Computed values

- B1 K1 Mg1 O3 (space group C2/m, No. 12): r2SCAN+rVV10 static dielectric constant 5.4
- Be2 Ru1 (space group P4/nmm, No. 129): DFT-r2SCAN calculated density 6.85 g/cm³, energy of cohesion 4.92 eV/atom, total DOS at the Fermi energy 0.26 per eV per atom